Calculated properties

tetragonal Al2CS (space group I-42d), substitutional Er impurity at the Al site by hybrid DFT (HSE06) (remark: 4f levels left out) → (+/0) donor level above the valence band 0.66 eV, donor ionization energy (+/0) 1.86 eV
monoclinic As3Be2Ge2P (space group C2), Be-on-Ge antisite defect by r2SCAN with HSE06 band edges (remark: further charges may be stable) → acceptor ionization energy (0/-) 0.04 eV, (0/-) acceptor level below the conduction band 1.29 eV, (-/2-) double acceptor level above the valence band 0.14 eV, (-/2-) double acceptor level below the conduction band 1.19 eV
monoclinic yttrium scandium nitride (YSc5N6) (space group C2/m), H interstitial by hybrid DFT (HSE06) → (+/0) donor level above the valence band 0.95 eV, donor ionization energy (+/0) 0.00 eV
cubic bismuth aluminum oxide (Bi3Al5O12) (space group Ia-3d), substitutional N impurity at the O site by hybrid DFT (HSE06) → (+/0) donor level above the valence band 0.40 eV, donor ionization energy (+/0) 3.96 eV, acceptor ionization energy (0/-) 0.93 eV, (0/-) acceptor level below the conduction band 3.43 eV
cubic spinel zinc indium sulfide, substitutional F impurity at the S site by r2SCAN with HSE06 band edges → (+/0) donor level above the valence band 2.35 eV, donor ionization energy (+/0) 0.01 eV
polar orthorhombic hafnium oxide (space group Pca21), substitutional N impurity at the O site, at (0.13, 0.43, 0.36), Wyckoff 4a by hybrid DFT (HSE06) (remark: further charges may be stable) → (3+/2+) triple donor level above the valence band 1.55 eV, (3+/2+) triple donor level below the conduction band 4.53 eV, (2+/+) double donor level above the valence band 1.63 eV, (2+/+) double donor level below the conduction band 4.45 eV, (+/0) donor level above the valence band 1.83 eV, donor ionization energy (+/0) 4.25 eV
rhombohedral As3Hf2NaO12 (space group R-3c), substitutional Mg impurity at the Na site by hybrid DFT (HSE06) → (+/-) transition level above the valence band 4.36 eV, (+/-) transition level below the conduction band 1.84 eV
monoclinic AgCaSbTe3 (space group P21/m), Ca-on-Ag antisite defect by hybrid DFT (HSE06) (remark: further charges may be stable) → (+/-) transition level above the valence band 1.19 eV, (+/-) transition level below the conduction band 0.02 eV
orthorhombic barium strontium oxide (BaSr3O4) (space group Cmmm), substitutional Cl impurity at the O site, on the 4i (0, 0.26, 0) site by r2SCAN with HSE06 band edges (remark: further charges may be stable) → (+/0) donor level above the valence band 4.16 eV, donor ionization energy (+/0) 0.01 eV
Cd3ZnSe4 (space group P-43m), Se on Cd's site by hybrid DFT (HSE06) → (2+/+) double donor level above the valence band 0.18 eV, (2+/+) double donor level below the conduction band 1.52 eV, (+/0) donor level above the valence band 0.50 eV, donor ionization energy (+/0) 1.20 eV
monoclinic barium zinc oxide (Ba2ZnO3) (space group C2/c), interstitial Zn by hybrid DFT (HSE06) (remark: further charges may be stable) → (2+/0) transition level above the valence band 3.00 eV, (2+/0) transition level below the conduction band 1.40 eV
alpha-alumina (space group R-3c), complex of an Al vacancy and a substitutional N impurity at the O site by DFT (r2SCAN) (remark: N_O–v_Al can rearrange into a lower defect) → acceptor ionization energy (0/-) 1.75 eV, (-/3-) transition level above the valence band 2.15 eV
triclinic silver dimolybdate, interstitial Ag by r2SCAN with HSE06 band edges (remark: further charges may be stable) → (+/0) donor level above the valence band 2.60 eV, donor ionization energy (+/0) 0.48 eV
S2I2O11 (space group P21/c), N on O's site, site 4e at 0.25 0.22 0.81 by DD-RSH-CAM → (+/0) donor level above the valence band 1.73 eV, donor ionization energy (+/0) 4.37 eV, acceptor ionization energy (0/-) 3.24 eV, (0/-) acceptor level below the conduction band 2.86 eV
C-type dysprosium oxide, substitutional Zr impurity at the Dy site, at (0, 0, 0), Wyckoff 8a by r2SCAN with HSE06 band edges (remark: further charges may be stable; 4f levels left out) → (+/0) donor level above the valence band 4.52 eV, donor ionization energy (+/0) 0.96 eV
non-crystalline O0.6La0.4, B interstitial, mean of the individual site values by hybrid DFT (HSE06) (remark: this method failed its lab check; a learned potential made the glass) → (3+/+) transition level above the valence band 3.90 eV, (3+/+) transition level below the conduction band 0.86 eV